First-principles data

When the (100) facet of Sr2InAs2 (space group Cmc21) (8.6-Å-thick slab) is calculated with optB88-vdW, the CBM depth below vacuum is 3.08 eV.

When the (11-20) facet of Ga4BP4Sb (space group R3m) (7.6-Å-thick slab) is calculated with r²SCAN+D4, the CBM depth below vacuum is 4.34 eV.

We ran r2SCAN meta-GGA on the (11-20) surface of B3P2As (space group P3m1) (8.1 Å film) and found that its CBM depth below vacuum is 4.94 eV.

When the (10-10) surface of AgAlO2 (space group P63/mmc) (7.5 Å film) is calculated with AM05, the CBM depth below vacuum is 4.00 eV.

When the (102) surface of CdBeO2 (space group I-42d) (ending in O over Cd2Be2O2, from the bulk band edges) is calculated with HSE06 hybrid DFT, the CBM depth below vacuum is 4.08 eV.

We ran HSE06 hybrid DFT on the (01-18) surface of HgCdSeS (space group R3m) (ending in CdS (out of HgCdSeS) over HgCdSeS, from the bulk band edges) and found that its CBM depth below vacuum is 5.40 eV.

When the (001) facet of Mg2GeSi2O8 (space group C2/m) (7.6-Å-thick slab) is calculated with MS1, the CBM depth below vacuum is 4.08 eV.

We ran HSE06 hybrid DFT on the (0001) facet of SrMg2Bi2 (space group P-3m1) (Mg-terminated, with Bi beneath, from the bulk band edges) and found that its CBM depth below vacuum is 2.81 eV.

We ran GGA-PBEsol on the (110) facet of Al2SiS (space group I-42d) (7.8-Å-thick slab) and found that its CBM depth below vacuum is 4.47 eV.

When the (10-14) surface of TlBiTe2 (space group R-3m) (ending in Te over TlBi, from the bulk band edges) is calculated with HSE06 hybrid DFT, the CBM depth below vacuum is 4.07 eV.

We ran r²SCAN+rVV10 on the (11-1) facet of Cu2HgSiTe3Se (space group Cm) (terminated by a half layer of Hg, with Te beneath, from the bulk band edges) and found that its CBM depth below vacuum is 4.30 eV.

When the (010) facet of Ba2CaWO6 (space group C2/m) (11.8-Å-thick slab) is calculated with r2SCAN meta-GGA, the CBM depth below vacuum is 2.13 eV.

We ran r2SCAN meta-GGA on the (14-50) facet of Y3ScO6 (space group R-3) (O-terminated, with Y3O5 beneath, from the bulk band edges) and found that its CBM depth below vacuum is 0.04 eV.

We ran r2SCAN meta-GGA on the (001) surface of Nd2Mn3Sb4S12 (space group P-1) (ending in Mn over S, from the bulk band edges) (remark: 4f levels left out) and found that its CBM depth below vacuum is 3.29 eV.

When the (110) facet of cubic RbNiF3 (space group Pm-3m) (terminated by a half layer of F, with RbNiF beneath, from the bulk band edges) is calculated with HSE06 hybrid DFT, the CBM depth below vacuum is 2.76 eV.

When a two-dimensional crystal of MoSeTe (space group Pnnm) (3 layers thick) is calculated with r2SCAN meta-GGA, the CBM depth below vacuum is 3.93 eV.